Simulation summary

We ran rSCAN on intermetallic TiRh2 (Cmmm) and found that its calculated band gap is 0.00 eV.

When the Be(Al)–Ga(Al) pair in aluminum nitride (AlN) is calculated with HSE, the net spin moment (charge 0) is 1 μB and the net spin moment (charge -1) is 0 μB.

When scandium zirconium oxide (Sc2Zr5O13) (R3) is calculated with r²SCAN, the electron effective mass is 4.70 electron masses.

When calcium hafnium oxide (CaHfO3) (R-3) is calculated with r2SCAN shifted to the HSE06 gap, the refractive index at long wavelengths is 1.90, the electronic permittivity is 3.59, the refractive index at 589 nm is 1.92, the birefringence at long wavelengths is 0.056, the birefringence at 589 nm is 0.060 and the Abbe number is 48.

We ran r²SCAN on intermetallic Y2Rh5Zn2Ga (P4/mbm) and found that its field gradient Vzz (Ga) is -1.01 ×10²¹ V/m², its field gradient's asymmetry (Ga) is 0.00, its quadrupole coupling size (Ga) is 4.17 MHz and its highest NQR line (Ga) is 2.09 MHz.

When La4AsS3 (Pm-3m) is calculated with r2SCAN+rVV10, the unscreened plasma energy of free electrons is 4.75 eV, the lowest plasmon is 1.88 eV, the width of clear window above plasmon is 0.00 eV, the sunlight absorbed by an opaque piece is 49 %, the daylight through a 10 nm film is 74 % and the mean interband ε2 from 800 to 2500 nm is 2.4.

We ran r²SCAN on LaWMoSi2C (Pmmm) and found that its elastic constant (C11) is 419 GPa, its elastic constant (C12) is 90.4 GPa, its elastic constant (C13) is 83.5 GPa, its elastic constant (C22) is 404 GPa, its elastic constant (C23) is 84.1 GPa and its elastic constant (C33) is 300 GPa.

When C13H18N2O4S (P-1) is calculated with r2SCAN+rVV10, the electron mass (at 4° from c) is 10 m_e and the electron mass (at 10° from a) is 34 m_e.

We ran r²SCAN on intermetallic Ti3MoPd2 (Cmmm) and found that its volume is 15.5 Å³ per atom.

We ran r²SCAN on intermetallic ScPtGa (P63/mmc) and found that its density of states within about 0.2 eV of the Fermi level is 0.378 states/eV per atom.

We ran HSEsol on intermetallic Ba2InSn3 (Cm) and found that its density of states within about 0.2 eV of the Fermi level is 0.424 states/eV per atom.

We ran r²SCAN on strontium platinum copper arsenide (Sr2PtCuAs2) (P-6m2) and found that its volume is 23.1 Å³ per atom.

We ran r²SCAN on Y3Ni4Ge4 (Immm) and found that its states at the Fermi level is 0.53 per eV per atom.

When C14H20N2O2S (P21) is calculated with r2SCAN+rVV10, the mean Bader basin volume (C) is 9.2 Å³, the mean Bader basin volume (H) is 6.1 Å³, the mean Bader basin volume (O) is 18.5 Å³, the mean Bader basin volume (N) is 12.7 Å³ and the mean Bader basin volume (S) is 5.4 Å³.

We ran PBEsol+DMFT on Rb2CuAuCl2Br4 (I4/mmm) (at 1.5 GPa) and found that its calculated band gap is 1.57 eV.

When InTi5Se2S6 (C2/m) is calculated with HSE, the calculated least direct gap is 0.68 eV.

When bismuth vanadium oxide (Bi3VO7) (P-1) is calculated with r²SCAN, the formation energy is -1.77 eV per atom.

We ran r²SCAN on intermetallic Ca3Rh4Sn4 (I-43m) and found that its states at the Fermi level is 0.41 per eV per atom.

We ran GGA-PBEsol on chalcopyrite ZnSiN2 (at 4.5 GPa) and found that its lowest optical phonon at the zone centre (negative if imaginary) is 180.3 cm⁻¹, its mean lattice thermal conductivity at 300 K is 62.36 W/(m K), its lattice thermal conductivity across the c axis at 300 K is 61.48 W/(m K), its lattice thermal conductivity along the c axis at 300 K is 64.10 W/(m K) and its mean lattice thermal conductivity at 300 K with a single isotope of each element is 66.25 W/(m K).

When monoclinic LaNbO4(110)/rhombohedral TiNb3O6(11-20) is calculated with r2SCAN+rVV10, the work of separation is 0.951 J/m², the shortest distance across is 2.15 Å and the interface dipole is -1.38 eV.

When Mg4TiN4 (Cmcm) (temperature: 900, bands: hse06, carriers: holes, doping: 19) is calculated with AMSET without the carriers' screening of phonons (r2SCAN's bands fitted to HSE06's, with spin-orbit coupling), the mobility of holes at 900 K by AMSET is 1 cm²/(V s), the mobility of holes at 900 K by AMSET along the second-best axis is 1 cm²/(V s), the share of polar phonons in the pure crystal's scattering of holes at 900 K is 83 %, the rate at which polar phonons scatter holes in the pure crystal at 900 K is 425.9 per ps, the mobility with 10¹⁹ holes per cm³ at 900 K by AMSET is 1 cm²/(V s) and the conductivity with 10¹⁹ holes per cm³ at 900 K by AMSET is 2 S/cm.

We ran r2SCAN+D3(BJ) on C18H18Br2N2O2 (P-1) (at 1 GPa) and found that its lowest optical phonon at the zone centre (negative if imaginary) is 42.75 cm⁻¹.

When barium platinum antimonide (Ba3Pt2Sb3) (Cmcm) is calculated with r2SCAN+rVV10, the colour CIELAB (L*) is 66, the colour CIELAB (a*) is -2, the colour CIELAB (b*) is -6 and the colour CIELAB (C*) is 6.

When CaCu2GeS4 (I-42m) is calculated with HSE, the calculated least direct gap is 2.58 eV and the calculated band gap with spin-orbit coupling is 2.52 eV.